Simulation summary

ScGaAlN3 (I4mm) by PET-OMat-S (machine-learned potential) => elastic stiffness c44 180.9 GPa, polycrystalline Poisson's ratio ν (Hill average) 0.223, longitudinal sound velocity vl (polycrystalline) 8.885 km/s, isotropic aggregate VS 5.303 km/s, Debye temperature derived from elastic moduli 809.8 K
Sc-Ru-Ir compound Sc2RuIr (Fm-3m) by HSE => elastic stiffness c44 75.99 GPa, polycrystalline Poisson's ratio ν (Hill average) 0.283, longitudinal sound velocity vl (polycrystalline) 5.406 km/s, isotropic aggregate VS 2.973 km/s, Debye temperature derived from elastic moduli 389.1 K
copper indium tin antimonide (Cu2InSnSb2) (R3m) by PET-OMat-S (machine-learned potential) (remark: doubtful: it relaxed to a cell whose proportions differ from the given one's by over 8%) => elastic stiffness c44 16.97 GPa, polycrystalline Poisson's ratio ν (Hill average) 0.421, longitudinal sound velocity vl (polycrystalline) 3.295 km/s, isotropic aggregate VS 1.217 km/s, Debye temperature derived from elastic moduli 144.7 K
Mn4Be3S6Se (R3m) by PET-OMat-S (machine-learned potential) => elastic stiffness c44 17.72 GPa, polycrystalline Poisson's ratio ν (Hill average) 0.305, longitudinal sound velocity vl (polycrystalline) 5.165 km/s, isotropic aggregate VS 2.736 km/s, Debye temperature derived from elastic moduli 340.7 K